{"compound": "ScSb3SeTe5", "space_group": "Cm", "method": "PBE+D3(BJ)", "unit cell volume (Z = 2) [Å³]": 586.6, "volume per atom [Å³]": 29.33}
{"compound": "Rb2MnCu2Te4", "space_group": "C2/m", "method": "r2SCAN", "unit cell volume [Å³]": 551.3, "number of atoms in the cell": 18, "volume per atom [Å³]": 30.63}
{"compound": "FeCo2Ir2ZnGa2", "space_group": "P4mm", "method": "r2SCAN", "unit cell volume [Å³]": 100.9, "number of formula units Z": 1}
{"compound": "InGa5NPSb4", "space_group": "Pmm2", "method": "SG4", "unit cell volume [Å³]": 289.9, "number of formula units Z": 1}
{"compound": "Mg2ZnO3", "space_group": "P-6m2", "method": "rigid-ion Morse (force field)", "unit cell volume (12 atoms) [Å³]": 133.3}
{"compound": "P8Cl", "space_group": "C2/m", "method": "r²SCAN+rVV10", "unit cell volume [Å³]": 740.5, "number of formula units Z": 4}
{"compound": "Pb3O2(CO3)", "space_group": "Pnma", "method": "r²SCAN+rVV10", "unit cell volume (72 atoms) [Å³]": 1143}
{"compound": "Pt2HgTe3", "space_group": "P-3m1", "method": "r2SCAN", "unit cell volume [Å³]": 304.9, "number of formula units Z": 2, "volume per atom [Å³]": 25.41}
{"compound": "VMoSi2Ge2", "space_group": "Cm", "method": "PET-OMat-S (machine-learned potential)", "unit cell volume (Z = 2) [Å³]": 169.8}
{"compound": "ordered Cd0.5Hg0.5O", "space_group": "P4/mmm", "method": "PBE", "unit cell volume (4 atoms) [Å³]": 57.50}
{"compound": "Cd2GeSiAs4", "space_group": "P1", "method": "PET-OMat-S (machine-learned potential)", "unit cell volume [Å³]": 417.3, "number of atoms in the cell": 16}
{"compound": "HfTi2N3", "space_group": "P-3m1", "method": "MACE-MPA-0 (machine-learned potential)", "unit cell volume [Å³]": 61.94, "number of atoms in the cell": 6}
{"compound": "KSnF3", "space_group": "P-1", "method": "r²SCAN+rVV10", "unit cell volume (40 atoms) [Å³]": 715.6}
{"compound": "Mg2VO3", "space_group": "C2/m", "method": "r²SCAN+U", "unit cell volume (24 atoms) [Å³]": 229.4}
{"compound": "Tl3PaPu2S6", "space_group": "C2/m", "method": "r²SCAN+rVV10", "unit cell volume [Å³]": 646.3, "number of formula units Z": 2}
{"compound": "SrPdP", "space_group": "P-6m2", "method": "PBEsol", "unit cell volume [Å³]": 64.38, "number of formula units Z": 1}
{"compound": "ScTiSb", "space_group": "P4/nmm", "method": "r²SCAN+rVV10", "unit cell volume [Å³]": 124.6, "number of atoms in the cell": 6, "volume per atom [Å³]": 20.77}
{"compound": "Sn2SeS", "space_group": "Pmc21", "method": "r²SCAN+rVV10", "unit cell volume [Å³]": 207.6, "number of atoms in the cell": 8}
{"compound": "Sc2Cu6Ge", "space_group": "C2/m", "method": "MACE-MPA-0 (machine-learned potential)", "unit cell volume [Å³]": 266.0, "number of atoms in the cell": 18, "volume per atom [Å³]": 14.78}
{"compound": "VRu2Ga", "space_group": "Pm-3m", "method": "MS0", "unit cell volume (Z = 4) [Å³]": 213.4, "volume per atom [Å³]": 13.34}
{"compound": "BiTiO3Br", "space_group": "C2/m", "method": "HSE06", "unit cell volume [Å³]": 432.2, "number of atoms in the cell": 24}
{"compound": "CuPb4S2Te3", "space_group": "I4mm", "method": "PET-OMat-S (machine-learned potential)", "unit cell volume [Å³]": 603.4, "number of atoms in the cell": 20}
{"compound": "CrVTiN3", "space_group": "P3m1", "method": "SOGGA11", "remark": "not the ground state", "unit cell volume [Å³]": 54.08, "number of atoms in the cell": 6}
{"compound": "InTi2Mo", "space_group": "P4/mmm", "method": "LDA", "unit cell volume (4 atoms) [Å³]": 66.29}
{"compound": "ordered Ge0.2Si0.8C", "space_group": "I-4m2", "method": "PBEsol", "unit cell volume [Å³]": 212.7, "number of atoms in the cell": 20}
{"compound": "Sr4TiRu3O12", "space_group": "P21/c", "method": "r2SCAN", "unit cell volume [Å³]": 482.4, "number of atoms in the cell": 40}
{"compound": "InGa4N5", "space_group": "R3m", "method": "GFN1-xTB (tight binding)", "unit cell volume (hexagonal axes) [Å³]": 410.0, "number of formula units Z": 3}
{"compound": "Mo", "method": "LAK", "unit cell volume (2 atoms) [Å³]": 32.72}
{"compound": "GdTaO4", "space_group": "P2/c", "method": "CHGNet 0.3.0 (machine-learned potential)", "unit cell volume (Z = 2) [Å³]": 156.1, "volume per atom [Å³]": 13.01}
{"compound": "Ir2SOCl2", "space_group": "Pm", "method": "LDA", "unit cell volume [Å³]": 98.77, "number of atoms in the cell": 6, "volume per atom [Å³]": 16.46}
{"compound": "Ca3AsClBr2", "space_group": "P4/mmm", "method": "SevenNet-0 (machine-learned potential)", "unit cell volume [Å³]": 205.5, "number of atoms in the cell": 7, "volume per atom [Å³]": 29.35}
{"compound": "MnCoIrSi", "space_group": "F-43m", "method": "r2SCAN", "unit cell volume [Å³]": 197.8, "number of formula units Z": 4}